crystal	symmetry	theory	result
zincblende AlP	-	SevenNet-l3i5+D3(BJ) (machine-learned potential)	volume of the conventional unit cell (Z = 4) 161.6 Å³
Sr21La6O26	Immm, No. 71	r2SCAN	unit-cell volume (Z = 2) 1860 Å³; volume per atom 17.55 Å³
NbCo4Cu	F-43m, No. 216	r2SCAN	unit cell volume (Z = 4) 291.0 Å³
Li2HCl	R-3m, No. 166	r2SCAN	unit cell volume (hexagonal axes) 157.8 Å³; number of formula units Z 3; volume per atom 13.15 Å³
TiSiC2	Pmn21	PBEsol	cell volume 92.48 Å³; number of formula units Z 2
Ge2HfSiN4O2	P1, No. 1	PBEsol	volume of the unit cell 147.3 Å³; number of formula units Z 1; volume per atom 14.73 Å³
Y2GeP	Cmcm, No. 63	HSE06	conventional cell volume 364.8 Å³; number of formula units Z 4
Sr2Rh4NiP3	P-4m2, No. 115	SevenNet-0 (machine-learned potential)	cell volume 170.1 Å³; number of atoms in the cell 10; volume per atom 17.01 Å³
Mo2Pt2Cu	I4mm	RPBE	conventional cell volume (Z = 2) 150.4 Å³
V2ReMn	Fm-3m	r2SCAN	unit-cell volume (16 atoms) 215.7 Å³
CdBe3STe3	R3m, No. 160	PET-MAD-S 1.6 (machine-learned potential)	unit-cell volume (hexagonal axes) 557.4 Å³; number of formula units Z 3; volume per atom 23.22 Å³
Na2Pb2Se3	C2/m, No. 12	PET-OMat-S (machine-learned potential)	volume of the unit cell (Z = 2) 470.8 Å³
YScN2	R-3m, No. 166	r2SCAN	conventional cell volume (hexagonal axes) 156.0 Å³; number of formula units Z 3
Cr5Te6	P-31m	r2SCAN	cell volume V (11 atoms) 270.3 Å³
SrAlInSnO6	R3, No. 146	HSE06	unit cell volume (hexagonal axes, 30 atoms) 365.2 Å³
Ac3Pt8In	R3m	r2SCAN	cell volume (hexagonal axes, Z = 3) 740.2 Å³
Ge3C	P-4m2, No. 115	PET-OMAD-S (machine-learned potential)	unit cell volume (Z = 1) 67.18 Å³
PbGeBr2I2	R-3m, No. 166	LDA	cell volume V (hexagonal axes) 574.1 Å³; number of formula units Z 3
chalcopyrite-ordered InGaAs2	-	r²SCAN+rVV10	volume of the unit cell 403.0 Å³; number of formula units Z 4
YNbO3	Pnma, No. 62	r2SCAN	unit cell volume 246.0 Å³; number of atoms in the cell 20
LiCd3	Pm-3m, No. 221	r2SCAN	cell volume V 79.99 Å³; number of atoms in the cell 4
Na2YF6	P-62m, No. 189	r2SCAN	unit cell volume (9 atoms) 109.1 Å³
matlockite (PbFCl)	-	PBEsol	unit-cell volume (6 atoms) 118.5 Å³
Sr2ZrSnO6	I4/m, No. 87	PBE	volume of the unit cell (20 atoms) 277.8 Å³